Calculated properties

HgSc2Zr (P4/mmm) by SevenNet-l3i5 (machine-learned potential) => bulk modulus 55 GPa
InBi<sub>3</sub>Te<sub>6</sub> (R3m) by HSE06+D3 => formation enthalpy -0.28 eV per atom